First-principles data

- Sr2CaBN3 (P4/mmm), La on Ca's site, in the growth that favours it most: r²SCAN with HSE06 band edges defect formation energy with E$_{F}$ halfway between the VBM and CBM -0.33 eV
- orthorhombic AsInSe$_{3}$ (Cmc2$_{1}$, no. 36), CB electrons: r²SCAN + spin-orbit coupling (remark: The undoped crystal's own electrons and holes change the coefficient by 10 μV/K or more up to 10¹⁸ per cm³ at 900 K, and the second set's often at heavier doping and lower temperature too. Those values hang on the gap, and on giving electrons and holes the same relaxation time. r2SCAN usually makes a gap too narrow. HSE06 gives these bands a gap of 1.12 eV) (PF/τ)_max (300 K) 12 ×10¹⁰ W/(m K² s), (PF/τ)_max (600 K) 38 ×10¹⁰ W/(m K² s), (PF/τ)_max (900 K) 65 ×10¹⁰ W/(m K² s)
- amorphous Si$_{36.36}$N$_{18.18}$O$_{45.45}$, $\mathrm{Os_{Si}}$, avg. over sites: HSE (remark: this method failed its lab check in oxides; a learned potential made the glass; HSE06 spreads holes too much in silica) (+/0) CTL above the VBM 1.52 eV, (+/0) CTL below the CBM 3.93 eV, (0/-) CTL above the VBM 3.06 eV, (0/-) CTL below the CBM 2.40 eV, (-/2-) CTL above the VBM 4.35 eV, (-/2-) CTL below the CBM 1.10 eV
- La2TcO5 (I4/m): r²SCAN EFG tensor eigenvalue V$_{zz}$ for La -4.94 ×10²¹ V/m², η of the EFG at La 0.69, magnitude of the La quadrupole coupling constant 24.6 MHz, highest pure quadrupole resonance frequency of lanthanum 5.00 MHz, EFG tensor eigenvalue V$_{zz}$ for Tc 19.2 ×10²¹ V/m², η of the EFG at Tc 0.00
- In2PbBr6 (R3): vdW-DF2 lowest zone-centre optic mode frequency (negative when imaginary) 28.39 1/cm
- Cs2KTlF6 (Fm-3m): r²SCAN compression modulus 35 GPa
- monoclinic B$_{3}$O$_{6}$Sc (C2, no. 5): r²SCAN 3d orbital population per Sc atom (occupied states) 1.1, occupied Sc 3d band center relative to the valence band maximum -2.75 eV, 2p orbital population per B atom (occupied states) 1.1, occupied B 2p band center relative to the valence band maximum -4.86 eV, 2p orbital population per O atom (occupied states) 4.9, occupied O 2p band center relative to the valence band maximum -2.85 eV
- Ni$_{0.492}$Co$_{0.508}$ (Fm-3m, no. 225), random solid solution: r²SCAN energy of mixing 6.3 meV atom⁻¹, solid-solution interaction parameter W 0.025 eV per shared site, spin magnetisation per atom 1.28 Bohr magnetons per atom, crystal density 9.21 g/cm^3, unit-cell volume increase over the Vegard value -0.7 %
- trigonal RhY$_{2}$Zn$_{6}$ (P-3m1, no. 164): r²SCAN magnitude of the Zn quadrupole coupling constant 9.50 MHz, highest pure quadrupole resonance frequency of zinc 2.84 MHz
- CuH (P63mc): GGA-PBE orientation-averaged shear modulus G 33.2 GPa, Young's modulus (isotropic average) 90.4 GPa, isotropic Poisson ratio ν 0.363, elastic stiffness coefficient c$_{11}$ 153 GPa, elastic stiffness coefficient c$_{12}$ 88.5 GPa, elastic stiffness coefficient c$_{13}$ 88.2 GPa
- orthorhombic CuPt$_{2}$Zn$_{8}$ (Immm, no. 71): r²SCAN Pt-5d N(E$_{F}$) per eV per Pt atom 0.16, Cu-3d N(E$_{F}$) per eV per Cu atom 0.067, Zn-3d N(E$_{F}$) per eV per Zn atom 0.006
- cubic AlPdRuSc (F-43m, no. 216): r²SCAN 450 nm reflectance 42 %, 550 nm reflectance 45 %, 633 nm reflectance 47 %, 650 nm reflectance 48 %
- monoclinic FeGaLi$_{2}$O$_{4}$ (P2/m, no. 10): r²SCAN+U 2p orbital population per O atom (occupied states) 5.1, occupied O 2p band center relative to the valence band maximum -2.79 eV
- amorphous 57.1HfO$_{2}$-25.4SiO$_{2}$-5.8Al$_{2}$O$_{3}$-11.6MgO (mol%): r²SCAN+rVV10 (remark: a learned potential made the glass) volumetric mass density 6.54 g/cm^3
- AgMgGaSe3 (Cm): r²SCAN and r²SCAN+rVV10 electronic dielectric constant 6.31, ionic dielectric constant 2.62, refr. index 2.51, optical birefringence 0.061, sub-gap reflectivity R 0.185, electronic contribution to the polarizability 22.9 Å³ per formula unit
- monoclinic BeCl$_{4}$GaNa (P2$_{1}$/m, no. 11): r²SCAN electron effective mass parallel to the layers 1.3 m_e, electron density-of-states effective mass 1.4 m_e, N$_{C}$ (300 K) 4.1e+19 cm^-3, splitting between the lowest and second-lowest conduction bands 0.11 eV, valence-band hole effective mass 1.2 m_e, effective hole mass in the layer plane 1.6 m_e